DFT results

Ba3AsN (P63/mmc, #194), electron carriers
functional: HSE06 with spin–orbit coupling
highest power factor over relaxation time (with a coefficient of at least 100 microvolt per K, 300 K): 6.0 ×10¹⁰ W/(m K² s)
highest power factor over relaxation time (with a coefficient of at least 100 microvolt per K, 600 K): 18 ×10¹⁰ W/(m K² s)

BaZn(SeO4)2 (R-3, #148), electron carriers
functional: HSE06 with spin–orbit coupling
highest power factor over relaxation time (300 K): 2.8 ×10¹⁰ W/(m K² s)
highest power factor over relaxation time (600 K): 7.8 ×10¹⁰ W/(m K² s)
highest power factor over relaxation time (900 K): 14 ×10¹⁰ W/(m K² s)

BaZnS2 (Pnma), holes
functional: HSE06 with spin–orbit coupling
highest power factor over relaxation time (300 K): 7.9 ×10¹⁰ W/(m K² s)
highest power factor over relaxation time (600 K): 20 ×10¹⁰ W/(m K² s)
highest power factor over relaxation time (900 K): 33 ×10¹⁰ W/(m K² s)

BaCu2SiS4 (I222, #23), electron carriers
functional: HSE06 with spin–orbit coupling
highest power factor over relaxation time (with a coefficient of at least 100 microvolt per K, 300 K): 2.8 ×10¹⁰ W/(m K² s)
highest power factor over relaxation time (with a coefficient of at least 100 microvolt per K, 600 K): 9.3 ×10¹⁰ W/(m K² s)
highest power factor over relaxation time (with a coefficient of at least 100 microvolt per K, 900 K): 21 ×10¹⁰ W/(m K² s)

AgCuGa2Te2Se2 (C2, #5), hole transport
functional: r2SCAN with spin–orbit coupling
remark: The undoped crystal's own electrons and holes change the coefficient by 10 μV/K or more up to 10¹⁸ per cm³ at 600 K and up to 10¹⁹ at 900 K, and the second set's often at heavier doping and lower temperature too. Those values, of which some even have their sign reversed, hang on the gap, and on giving electrons and holes the same relaxation time. r2SCAN usually makes a gap too narrow. HSE06 gives these bands a gap of 1.07 eV
highest power factor over relaxation time (300 K): 7.3 ×10¹⁰ W/(m K² s)
highest power factor over relaxation time (600 K): 26 ×10¹⁰ W/(m K² s)
highest power factor over relaxation time (900 K): 44 ×10¹⁰ W/(m K² s)